DFT results

PET-OMat-S (machine-learned potential) gives Y2AsN in P4/mmm a unit cell volume (4 atoms) of 80.26 Å³ and a volume per atom of 20.07 Å³.

PBEsol gives Hg5S2SeTe2 in R3m a cell volume (hexagonal axes, 30 atoms) of 886.5 Å³.

PET-OMat-S (machine-learned potential) predicts that Co9Cu5 in P3m1 has a unit cell volume (Z = 1) of 156.5 Å³.

r²SCAN-L gives Al4PAs2Sb in P-4m2 a cell volume of 189.2 Å³ and a number of formula units Z of 1.

PBEsol gives Ti4MoWAl6 in C2/m a unit cell volume (24 atoms) of 368.9 Å³ and a volume per atom of 15.37 Å³.

PET-OMAD-S (machine-learned potential) gives K2RbBiCl6 in Fm-3m a unit cell volume of 1490 Å³ and a number of atoms in the cell of 40.

r²SCAN+rVV10 predicts that ScZrBr4F2 in Cmmm has a unit cell volume of 797.4 Å³, a number of formula units Z of 4 and a volume per atom of 24.92 Å³.

PET-MAD-S 1.6+D3(BJ) (machine-learned potential) gives ZrS2 in I4_1/amd a unit-cell volume (12 atoms) of 278.7 Å³.

r²SCAN gives Ta2O5 in Pmm2 a volume of the unit cell (14 atoms) of 174.5 Å³.

r²SCAN gives RaCaScSbO6 in F-43m a volume of the conventional unit cell (Z = 4) of 545.8 Å³.

r²SCAN predicts that Ba6GaBiSb in P-6 has a unit-cell volume of 386.3 Å³, a number of formula units Z of 1 and a volume per atom of 42.92 Å³.

r²SCAN gives AgAuO2 in Pmmm a unit cell volume (4 atoms) of 60.60 Å³.